Calculated properties

Ni₃Fe (space group I4/mmm)
functional: DFT-PBE
net moment: 4.52 μB/formula unit

Cu₃AgPO₂ (space group P1)
functional: r2SCAN+rVV10
remark: the magnetic order is undecided
net moment: 0.27 μB/formula unit

NaP (space group P2₁2₁2₁)
functional: r2SCAN+rVV10
net moment: 0.00 μB/formula unit

NaCoF3 (space group Cmcm)
functional: WC
remark: other calculations of this phase find no net moment
net moment: 3.0 μB/formula unit

Na₂Pd₂Ag (space group Immm)
functional: DFT-r2SCAN
net moment: 0.00 μB/formula unit

Cu₂MgMnS₄ (space group I4̄2m)
functional: DFT-r2SCAN
net moment: 3.00 μB/formula unit

CsCuS (space group Cmcm)
functional: r2SCAN+rVV10
net moment: 0.00 μB/formula unit

TlIrBr6 (space group R-3m)
functional: rev-vdW-DF2
net moment: 0.00 μB/formula unit

Ba2SmWO6 (space group Fm-3m)
functional: DFT-PBE
remark: 4f moments left out
net moment: 0.00 μB/formula unit

RaPt₂O₄ (space group I4₁/a)
functional: DFT-r2SCAN
net moment: 0.00 μB/formula unit

YCu₂ScTe₄ (space group P3m1)
functional: r2SCAN+rVV10
net moment: 0.00 μB/formula unit

Ca₂Bi₂O₅ (space group P1̄)
functional: r2SCAN+rVV10
net moment: 0.00 μB/formula unit

Fe₄P₅O₁₃ (space group P1̄)
functional: DFT-HSE06
remark: not the ground state; doubtful: the cells may be in different spin or electronic states, so their differences needn't come from the stated change
net moment: 18.00 μB/formula unit

Ni₉Zn₂Ga₄Al₃ (space group P31m)
functional: DFT-r2SCAN
net moment: 0.00 μB/formula unit

SrRh₆Sb₄ (space group P6̄m2)
functional: DFT-r2SCAN
net moment: 0.00 μB/formula unit

Sc₂Nb₃Mn₉Al (space group Imma)
functional: DFT-PBEsol
remark: the magnetic order is undecided
net moment: 2.53 μB/formula unit

InSiSe (space group R3̄m)
functional: DFT-r2SCAN
net moment: 0.00 μB/formula unit

BaLaZrTiN₄ (space group P4mm)
functional: r2SCAN+rVV10
net moment: 0.00 μB/formula unit

TiNbCo4Ag2 (space group P-4m2)
functional: TM
remark: another spin order may be lower
net moment: 0.76 μB/formula unit

NbVMn₂ (space group Fm3̄m)
functional: DFT-r2SCAN
net moment: 1.11 μB/formula unit

rock-salt SnSe (space group Fm-3m)
functional: vdW-DF-cx
net moment: 0.00 μB/formula unit

Hg₇Cd₁₆IrSe₁₆S₈ (space group P1)
functional: r2SCAN+rVV10
net moment: 0.00 μB/formula unit

RbLaPt₄ (space group Pmma)
functional: r2SCAN+rVV10
net moment: 0.00 μB/formula unit

LuMnSi₂ (space group C2/m)
functional: DFT-r2SCAN
net moment: 0.00 μB/formula unit